Simulation summary

At the r2SCAN+U level, Mg$_4$O$_5$W (I4/m, No. 87) shows a total magnetic moment per formula unit of 0.00 μB.
According to r2SCAN+U, Hg2GeO4 (Fddd) has a total magnetic moment per formula unit of 0.00 μB.
According to r2SCAN+U, Ca$_4$O$_5$V (I4/m, No. 87) has a total magnetic moment per formula unit of 0.00 μB.
According to r2SCAN, I$_4$O$_3$Ta$_2$ (R3, No. 146) has a total magnetic moment per formula unit of 0.00 μB.
At the r2SCAN+D4 level, (S3Br3)(AsF6) (P1, No. 1) shows a total magnetic moment per formula unit of 0.00 μB.
At the PBEsol level, Ba3PdN (Cmcm) shows a total magnetic moment per formula unit of 0.00 μB.
At the PBEsol level, LaNi2Si2 (I4/mmm) shows a total magnetic moment per formula unit of 0.00 μB.
At the r2SCAN+rVV10 level, Sr3InAs3 (Pnma) shows a total magnetic moment per formula unit of 0.00 μB.
At the r2SCAN level, Co$_3$Fe$_{11}$Zn$_2$ (Pm$\bar{3}$m, No. 221) shows a total magnetic moment per formula unit of 35.02 μB.
At the r2SCAN level, Ca2BiGaO6 (P21/c) shows a total magnetic moment per formula unit of 0.00 μB.
According to r2SCAN, thulium sesquioxide (R$\bar{3}$c, No. 167) (remark: 4f moments left out) has a total magnetic moment per formula unit of 0.00 μB.
At the r2SCAN level, MnNi$_6$Pt$_5$ (Cmmm, No. 65) shows a total magnetic moment per formula unit of 10.65 μB.
According to r2SCAN, CoNi5 (F-43m) has a total magnetic moment per formula unit of 5.3 μB.
At the r2SCAN level, Y12Ru3In2 (I4/mmm) shows a total magnetic moment per formula unit of 1.29 μB.
According to r2SCAN+U, rhombohedral ferric fluoride has a total magnetic moment per formula unit of 0.00 μB.
At the r2SCAN level, MnSbTi (F$\bar{4}$3m, No. 216) shows a total magnetic moment per formula unit of 1.8 μB.